formula  symmetry  system  method  result
Ni₈ZnSi₂  Immm  -  DFT (r2SCAN)  elastic shear modulus 79.5 GPa; elastic modulus 211 GPa; Poisson coefficient 0.33; volumetric mass density 8.13 g/cm3; B 203 GPa; AU 0.94
SrIn₃  Pmmn  -  DFT (r2SCAN)  interband ε2 at 0.5 eV 51; interband ε2 at 0.75 eV 55; interband ε2 at 1 eV 33; interband ε2 at 1.25 eV 29; interband ε2 at 1.5 eV 26; interband ε2 at 2 eV 24
CuAl  C2/m  -  DFT (r2SCAN)  σ_abs/V for a small spherical nanoparticle in water at λ = 400–700 nm 8.2 μm²/μm³; σ_abs/V for a small spherical nanoparticle in water at λ = 700–1350 nm 3.6 μm²/μm³
ordered Mg₀.₁₂₅Zn₀.₈₇₅Se  F-43m  -  hybrid DFT (HSE06)  magnetic moment per atom 0.00 Bohr magnetons per atom
BaMoS₄  I4₁/a  -  hybrid DFT (HSE06)  volumetric mass density 3.494 g/cm3; avg. NN distance rNN 2.352 Å; unit-cell parameter a 6.456 Å; cell parameter along the c axis 16.49 Å; mean distance between the S site and its first-shell neighbors 2.174 Å
ordered AlP₀.₇₅As₀.₂₅  Amm2  (010) plane strained biaxially by -4.5%  DFT-PBEsol  lowest optical phonon frequency at Γ (imaginary shown as negative) 71.78 cm^-1; mean phonon thermal conductivity κph at a temperature of 300 K 38.07 W m⁻¹ K⁻¹; directionally averaged lattice thermal conductivity at 300 K without isotope scattering 38.07 W m⁻¹ K⁻¹
ScTi₂InC  P4/mmm  -  DFT (r2SCAN)  mean atomic volume 16.2 Å3/atom
Zr6GeSb  P-4  (210) surface  DFT (r2SCAN)  specific surface energy 1.57 J/m²